Compound, Symmetry, Functional, Result
Y6C2Te3Se, C2/m, r2SCAN meta-GGA, volume of the conventional unit cell (24 atoms) 572.9 Å³
CrK4NaO4, "Pmmn, no. 59", PBE+U, cell volume V (Z = 2) 396.2 Å³; volume per atom 19.81 Å³
Ga4Na2RhRu, "P4/mmm, no. 123", GGA-PBEsol, volume of the conventional unit cell 137.7 Å³; number of formula units Z 1
Bi3In5S3, "Pmm2, no. 25", GGA-PBEsol, cell volume (11 atoms) 382.7 Å³